Task: estimate the BEEF-vdW result for Sr₄PdCuZn₂ (#187).
Answer: unit cell volume 275.4 Å³ and number of atoms in the cell 8

Q: What does MACE-MPA-0 (machine-learned potential) give for Ni₅Ge (#12)?
A: The unit cell volume is 134.6 Å³ and the number of formula units Z is 2.

Q: What does r²SCAN give for Fe₃Co₄Ni₈Ga (#139)?
A: The unit cell volume (32 atoms) is 350.4 Å³.

Task: estimate the r²SCAN result for VNi₂Ir₂ (#12).
Answer: unit cell volume 125.0 Å³ and number of formula units Z 2

Task: estimate the TM result for Li₂SnTe₃ (#44).
Answer: unit cell volume (Z = 2) 377.0 Å³

Q: What does GGA-PBEsol give for NbP (F-43m)?
A: The unit cell volume is 168.6 Å³ and the number of formula units Z is 4.

Task: estimate the r²SCAN result for Sc3In2AgSe8 (R3m).
Answer: unit cell volume (hexagonal axes) 1080 Å³ and number of formula units Z 3

Task: estimate the r²SCAN+rVV10 result for CoGaSb2 (Cmcm).
Answer: unit cell volume (16 atoms) 335.7 Å³

Q: What does GGA-PBE give for SiP2O7 (P63/m)?
A: The unit cell volume is 241.0 Å³ and the number of atoms in the cell is 20.

Q: What does EAM (force field) give for WCu₄Al₃ (#123)?
A: The unit cell volume (8 atoms) is 114.7 Å³.

Q: What does r²SCANh give for NaPrFeAlO₆ (#11)?
A: The unit cell volume is 205.0 Å³, the number of atoms in the cell is 20 and the volume per atom is 10.25 Å³.

Task: estimate the r²SCAN+rVV10 result for Sn₂SeS (#26).
Answer: unit cell volume 207.6 Å³ and number of formula units Z 2

Task: estimate the PET-OMat-S (machine-learned potential) result for HfTaSi8C10 (Cm).
Answer: unit cell volume 454.4 Å³ and number of formula units Z 2

Q: What does GFN1-xTB (tight binding) give for zinc-blende indium monophosphide (#216)?
A: The unit cell volume is 213.3 Å³, the number of formula units Z is 4 and the volume per atom is 26.66 Å³.

Q: What does DFT-LDA give for TlCdInI₂Br₄ (#5)?
A: The unit cell volume (Z = 2) is 602.4 Å³ and the volume per atom is 33.47 Å³.

Task: estimate the HSE result for Ca3Cu2ZnAs3 (P-62m).
Answer: unit cell volume 375.1 Å³ and number of formula units Z 2

Task: estimate the WC result for NaAuCl₂ (#123).
Answer: unit cell volume 83.28 Å³ and number of atoms in the cell 4

Task: estimate the r²SCAN result for BaCuSe2 (P4/nmm).
Answer: unit cell volume (Z = 2) 212.6 Å³

Q: What does HSEsol give for AuMg4 (I4/mmm) (remark: doubtful: it relaxed to a cell whose proportions differ from the given one's by over 8%)?
A: The unit cell volume (Z = 2) is 200.6 Å³.

Task: estimate the DFT-LDA result for Ca₂PdCuP₂ (#187).
Answer: unit cell volume (Z = 1) 109.3 Å³ and volume per atom 18.22 Å³

Task: estimate the GGA-PBEsol result for MgCu₂Cd (#225).
Answer: unit cell volume 242.0 Å³ and number of formula units Z 4

Task: estimate the r²SCAN result for CaCu2Si2N (Fmmm).
Answer: unit cell volume (Z = 4) 352.2 Å³ and volume per atom 14.67 Å³

Task: estimate the SevenNet-l3i5 (machine-learned potential) result for TiMoRu₃Co₃ (#6).
Answer: unit cell volume (Z = 1) 104.2 Å³

Q: What does r²SCAN+D3(BJ) give for ordered TiSe₀.₅Te₁.₅ (#11)?
A: The unit cell volume (12 atoms) is 315.9 Å³ and the volume per atom is 26.33 Å³.